DFT results

| Compound | Space group | System | Functional | Result |
|---|---|---|---|---|
| orthorhombic SrPd2Zn5 | Immm, #71 | - | r2SCAN | permittivity at 633 nm (ε1) -20; permittivity at 633 nm (ε2) 11 |
| triclinic C17H15NO | P-1, #2 | - | r²SCAN+rVV10 | quadrupole coupling size (N) 2.74 MHz; highest NQR line (N) 2.32 MHz |
| tetragonal Ba2Ta5O9 | P4/mmm, #123 | - | r2SCAN | states at the Fermi level 0.13 per eV per atom |
| orthorhombic calcium bismuth tantalate | - | lead-for-bismuth substitution | HSE06 | transition level above valence band (+1/-1) 1.25 eV; transition level below conduction band (+1/-1) 3.00 eV |
| tetragonal Nb2NiSn | P4/mmm, #123 | - | r2SCAN | absorption of a small sphere in water (400 to 700 nm) 16 μm²/μm³; absorption of a small sphere in water (700 to 1350 nm) 4.9 μm²/μm³ |
| trigonal Pt2PdTe3Se3 | P31m, #157 | - | rVV10 | density of states within about 0.4 eV of the Fermi level 0.375 states/eV per atom; energy of mixing from Pt2PdTe6 and Pt2PdSe6 in the P-31m structure 4.406 meV/atom |
| rhombohedral YSc3Ni4 | R-3m, #166 | - | r2SCAN | interband ε2 (0.5 eV) 71; interband ε2 (0.75 eV) 29; interband ε2 (1 eV) 23; interband ε2 (1.25 eV) 15; interband ε2 (1.5 eV) 10; interband ε2 (2 eV) 8.2 |
| tetragonal ThAgAsO | P4/nmm, #129 | - | r2SCAN | shear modulus 59.5 GPa; Young's modulus 153 GPa; Poisson ratio 0.28; density 9.75 g/cm³; hydrostatic bulk modulus 113 GPa; universal anisotropy index 0.34 |